DFT results

Q: What does r2SCAN with HSE06 band edges give for a W-for-Sb substitution in monoclinic K3Cd2SbO6 (C2/m) (remark: further charges may be stable)?
A: The transition level ε(1+/0) measured from the VBM is 2.90 eV.

Task: estimate the HSE06 result for the H interstitial in monoclinic ordered AgGaTe1.5Se0.5 (C2).
Answer: transition level ε(1+/1-) measured from the VBM 0.82 eV and transition level ε(1+/1-) measured down from the CBM 0.44 eV

Q: What does HSE06 give for interstitial Bi in BiO(IO3) (Pca21)?
A: The transition level ε(3+/1+) measured from the VBM is 1.91 eV, the transition level ε(3+/1+) measured down from the CBM is 1.63 eV, the transition level ε(1+/1-) measured from the VBM is 1.93 eV and the transition level ε(1+/1-) measured down from the CBM is 1.62 eV.

Q: What does r2SCAN with HSE06 band edges give for the H interstitial in pseudowollastonite (CaSiO3) (C2/c)?
A: The transition level ε(1+/1-) measured from the VBM is 4.22 eV and the transition level ε(1+/1-) measured down from the CBM is 2.31 eV.

Task: estimate the r2SCAN with HSE06 band edges result for an O-for-P substitution in orthorhombic LaSi2P6 (Cmc21) (Wyckoff site 8b, x = 0.21, y = 0.12, z = 0.04).
Answer: transition level ε(1+/1-) measured from the VBM 1.07 eV and transition level ε(1+/1-) measured down from the CBM 0.39 eV

Q: What does r2SCAN+rVV10 with HSE06 band edges give for a Cr-for-Ga substitution in orthorhombic GaTeCl (Pnnm)?
A: The transition level ε(1+/0) measured from the VBM is 0.24 eV, the transition level ε(1+/0) measured down from the CBM is 2.79 eV, the transition level ε(0/1-) measured from the VBM is 1.60 eV, the transition level ε(0/1-) measured down from the CBM is 1.43 eV, the transition level ε(1-/3-) measured from the VBM is 2.62 eV and the transition level ε(1-/3-) measured down from the CBM is 0.40 eV.

Task: estimate the r2SCAN with HSE06 band edges result for F on S's site in MgHgS2 (P3m1) (site 1b at 1/3 2/3 0.1).
Answer: transition level ε(1+/1-) measured from the VBM 1.49 eV and transition level ε(1+/1-) measured down from the CBM 0.24 eV

Task: estimate the HSE06 result for a Li-for-Ca substitution in orthorhombic CaY2S4 (Pnma).
Answer: transition level ε(1+/1-) measured from the VBM 0.37 eV and transition level ε(1+/1-) measured down from the CBM 2.09 eV

Task: estimate the DD-RSH-CAM result for a Sn-for-In substitution in orthorhombic Ba2BiInS5 (Cmc21) (remark: further charges may be stable).
Answer: transition level ε(1+/1-) measured from the VBM 1.94 eV and transition level ε(1+/1-) measured down from the CBM 0.67 eV

Q: What does HSE06 give for a Sb-for-Si substitution in amorphous Hf16.67O66.67Si16.67 (mean across sites) (remark: this method failed its lab check; a learned potential made the glass)?
A: The transition level ε(1+/0) measured from the VBM is 2.79 eV, the transition level ε(1+/0) measured down from the CBM is 3.15 eV, the transition level ε(0/1-) measured from the VBM is 2.06 eV, the transition level ε(0/1-) measured down from the CBM is 3.88 eV, the transition level ε(1+/1-) measured from the VBM is 2.42 eV and the transition level ε(1+/1-) measured down from the CBM is 3.52 eV.

Task: estimate the HSE06 result for a Cu vacancy in monoclinic LaCuTeS (P21/c).
Answer: transition level ε(0/1-) measured from the VBM 0.01 eV and transition level ε(0/1-) measured down from the CBM 1.05 eV

Q: What does r2SCAN with HSE06 band edges give for interstitial Zr in BaZrO3 (I4/mcm) (remark: further charges may be stable)?
A: The transition level ε(0/1-) measured from the VBM is 4.23 eV and the transition level ε(1-/2-) measured from the VBM is 4.50 eV.

Task: estimate the r2SCAN+rVV10 with HSE06 band edges result for an In vacancy in orthorhombic BaIn2Se4 (Fddd) (Wyckoff position 32h (0.09, 0.3, 0.25)).
Answer: transition level ε(2+/1+) measured from the VBM 0.22 eV, transition level ε(2+/1+) measured down from the CBM 2.45 eV, transition level ε(1+/1-) measured from the VBM 1.22 eV, transition level ε(1+/1-) measured down from the CBM 1.45 eV, transition level ε(2-/3-) measured from the VBM 2.02 eV and transition level ε(2-/3-) measured down from the CBM 0.66 eV

Task: estimate the r2SCAN+rVV10 with HSE06 band edges result for antisite Hg on the S sublattice in cinnabar (HgS) (remark: further charges may be stable).
Answer: transition level ε(2+/0) measured from the VBM 1.07 eV, transition level ε(2+/0) measured down from the CBM 1.14 eV, transition level ε(0/1-) measured from the VBM 1.96 eV, transition level ε(0/1-) measured down from the CBM 0.25 eV, transition level ε(1-/2-) measured from the VBM 2.09 eV and transition level ε(1-/2-) measured down from the CBM 0.12 eV

Q: What does HSE06 give for S on As's site next to a vacancy of As in zinc-blende GaAs (F-43m) (remark: the host may rearrange around S_As–v_As(0); S_As–v_As can rearrange into a lower defect)?
A: The transition level ε(2+/0) measured from the VBM is 0.46 eV and the transition level ε(2+/0) measured down from the CBM is 0.89 eV.

Q: What does r2SCAN+rVV10 with HSE06 band edges give for Cr on Ga's site in Ga5As3Se3 (Pmm2) (site 2g at 0 0.34 0.01)?
A: The transition level ε(1+/0) measured from the VBM is 0.08 eV, the transition level ε(1+/0) measured down from the CBM is 1.39 eV, the transition level ε(0/1-) measured from the VBM is 0.93 eV and the transition level ε(0/1-) measured down from the CBM is 0.54 eV.

Q: What does DD-RSH-CAM give for O vacancy in Lu3B5O12 (Pmna) (site 4h at 0 0.24 0.07) (remark: further charges may be stable)?
A: The transition level ε(2+/0) measured from the VBM is 5.53 eV and the transition level ε(2+/0) measured down from the CBM is 3.46 eV.

Task: estimate the HSE06 result for the As-Te pair (As_Si–Te_Si) in Si.
Answer: transition level ε(2+/1+) measured from the VBM 0.07 eV and transition level ε(2+/1+) measured down from the CBM 1.07 eV

Q: What does HSE06 give for a Cu vacancy in orthorhombic CuPdSbS3 (P212121)?
A: The transition level ε(0/1-) measured from the VBM is 0.03 eV and the transition level ε(0/1-) measured down from the CBM is 1.32 eV.

Q: What does HSE06 give for the Ga-Sc pair (Ga_Al–Sc_Al) in AlN (remark: at or just beyond a band edge in HSE06)?
A: The transition level ε(0/1-) measured from the VBM is 5.73 eV and the transition level ε(0/1-) measured down from the CBM is -0.13 eV.

Q: What does r2SCAN+rVV10 with HSE06 band edges give for antisite Zn on the Te sublattice in monoclinic Mg2ZnTe3 (Cc) (position 4a, x/a = 0.38, y/b = 0.08, z/c = 0.14)?
A: The transition level ε(2+/1+) measured from the VBM is 1.05 eV, the transition level ε(2+/1+) measured down from the CBM is 1.87 eV, the transition level ε(1+/0) measured from the VBM is 1.24 eV, the transition level ε(1+/0) measured down from the CBM is 1.69 eV, the transition level ε(0/1-) measured from the VBM is 2.05 eV and the transition level ε(0/1-) measured down from the CBM is 0.88 eV.

Q: What does r2SCAN give for a N-for-O substitution in MgO?
A: The transition level ε(3+/1+) measured from the VBM is -0.79 eV, the transition level ε(1+/0) measured from the VBM is 0.42 eV and the transition level ε(0/1-) measured from the VBM is 1.77 eV.

Q: What does r2SCAN with HSE06 band edges give for the H interstitial in orthorhombic La2SnS5 (Pbam)?
A: The transition level ε(1+/0) measured from the VBM is 0.59 eV and the transition level ε(1+/0) measured down from the CBM is 0.01 eV.

Task: estimate the r2SCAN+rVV10 with HSE06 band edges result for a La-for-Sr substitution in monoclinic ordered SrSe0.2S0.8 (C2/m) (position 2a, x/a = 0, y/b = 0, z/c = 0) (remark: further charges may be stable).
Answer: transition level ε(1+/0) measured from the VBM 3.24 eV and transition level ε(1+/0) measured down from the CBM 0.05 eV